Calculated properties

NaSnBr3 (P1), ordering with Cm symmetry, 57% of pairs unlike; rev-vdW-DF2; density 3.953 g/cc; average distance from each atom to its closest neighbor 2.869 Å
TiGa2Al (I4/mmm); PET-OMat-S (machine-learned potential); lowest zone-center optical phonon frequency (negative if imaginary) 130.6 cm-1
C16H6CuN8 (P-1); r2SCAN+rVV10; spectral position of the reflectivity minimum 500 nm; R_min at the reflectivity dip 5 %
Li3Zn2Sn4 (P63/mmc), holes; HSE06+SOC; S (900 K, doping 1e+18 cm⁻³) 22 μV/K; S (900 K, doping 1e+19 cm⁻³) 22 μV/K; S (900 K, doping 1e+20 cm⁻³) 22 μV/K; S (900 K, doping 1e+21 cm⁻³) 25 μV/K